DFT results

| Formula | Space group | Case | Theory | Result |
|---|---|---|---|---|
| CsP7 | Pbcm | at 600 K | r2SCAN+rVV10 | median group velocity vg of the heat carriers in the direction of maximum thermal conductivity 1.3 km s⁻¹; κ-weighted median phonon lifetime for transport along the most conductive direction 1.6 ps |
| SrHfTeO6 | P-31c | at 300 K | r²SCAN | median group velocity vg of the heat carriers in the direction of maximum thermal conductivity 2.1 km s⁻¹; κ-weighted median phonon lifetime for transport along the most conductive direction 12 ps |
| CrTi2S6 | C2/m | at 300 K | r2SCAN+rVV10 | median group velocity vg of the heat carriers in the direction of maximum thermal conductivity 2.7 km s⁻¹; κ-weighted median phonon lifetime for transport along the most conductive direction 9.8 ps |
| strontium titanate | P2_1/m | at 300 K | r²SCAN | median group velocity vg of the heat carriers in the most thermally resistive direction 2.4 km s⁻¹; median τph (heat carriers, lowest-κ direction) 14 ps |
| chromium(II) fluoride | P2_1/c | at 300 K | r2SCAN+U | median group velocity vg of the heat carriers in the most thermally resistive direction 1.4 km s⁻¹; median τph (heat carriers, lowest-κ direction) 3.5 ps |
| AlVMoO7 | Pnma | at 300 K | r²SCAN | median group velocity vg of the heat carriers in the direction of maximum thermal conductivity 3.2 km s⁻¹; κ-weighted median phonon lifetime for transport along the most conductive direction 2.1 ps |
| BaGeSiS4 | P2_1/m | at 600 K | r2SCAN+rVV10 | median group velocity vg of the heat carriers in the direction of maximum thermal conductivity 1.8 km s⁻¹; κ-weighted median phonon lifetime for transport along the most conductive direction 4.2 ps |
| KPt2Se3 | R-3m | at 300 K | r2SCAN+rVV10 | median group velocity vg of the heat carriers in the direction of maximum thermal conductivity 1.4 km s⁻¹; κ-weighted median phonon lifetime for transport along the most conductive direction 34 ps |
| alpha-potassium gadolinium tungstate | - | at 300 K | r²SCAN | median group velocity vg of the heat carriers in the direction of maximum thermal conductivity 1.8 km s⁻¹; κ-weighted median phonon lifetime for transport along the most conductive direction 3.0 ps |
| Ca2BN2Cl | Pnma | at 300 K | r²SCAN | median group velocity vg of the heat carriers in the direction of maximum thermal conductivity 2.0 km s⁻¹; κ-weighted median phonon lifetime for transport along the most conductive direction 5.4 ps |
| MnBr2 | P-3m1 | at 300 K | r2SCAN+U+rVV10 | median group velocity vg of the heat carriers in the direction of maximum thermal conductivity 1.6 km s⁻¹; κ-weighted median phonon lifetime for transport along the most conductive direction 5.2 ps |
| YScOSe2 | P4/nmm | at 300 K | r²SCAN | median group velocity vg of the heat carriers in the direction of maximum thermal conductivity 2.1 km s⁻¹; κ-weighted median phonon lifetime for transport along the most conductive direction 5.2 ps |
| In2Te2S | Imm2 | at 300 K | r2SCAN+rVV10 | median group velocity vg of the heat carriers in the direction of maximum thermal conductivity 1.3 km s⁻¹; κ-weighted median phonon lifetime for transport along the most conductive direction 19 ps |
| MnAs2O6 | P-31m | at 600 K | r2SCAN+U | median group velocity vg of the heat carriers in the most thermally resistive direction 2.1 km s⁻¹; median τph (heat carriers, lowest-κ direction) 5.1 ps |